Computed values

Y3Mg3RhPtCu (space group P-6) by r2SCAN => unscreened free-carrier plasma energy ħω_p 3.34 eV, minimum unscreened plasma energy over polarizations 2.64 eV, position of the lowest plasmon resonance 12.17 eV, localized surface plasmon resonance quality factor −ε_1/ε_2 at 633 nm 0.42, opaque-surface solar absorptance α_sol 35 %, visible light transmission (VLT) through a 10 nm film 28 %
TiRhIr4 (space group Cmmm) by r2SCAN => unscreened free-carrier plasma energy ħω_p 5.52 eV, minimum unscreened plasma energy over polarizations 4.06 eV, localized surface plasmon resonance quality factor −ε_1/ε_2 at 633 nm 0.14, opaque-surface solar absorptance α_sol 30 %, visible light transmission (VLT) through a 10 nm film 9 %, bandwidth of hyperbolic dispersion 0.00 eV
ScZn3 (space group Fm-3m) by r2SCAN => unscreened free-carrier plasma energy ħω_p 5.80 eV, position of the lowest plasmon resonance 13.79 eV, opaque-surface solar absorptance α_sol 45 %, visible light transmission (VLT) through a 10 nm film 25 %, mean interband ε″ (800–2500 nm) 9.6
YNi2Ga2 (space group I4/mmm) by r2SCAN => unscreened free-carrier plasma energy ħω_p 4.94 eV, minimum unscreened plasma energy over polarizations 4.84 eV, position of the lowest plasmon resonance 14.47 eV, localized surface plasmon resonance quality factor −ε_1/ε_2 at 633 nm 0.43, opaque-surface solar absorptance α_sol 37 %, visible light transmission (VLT) through a 10 nm film 39 %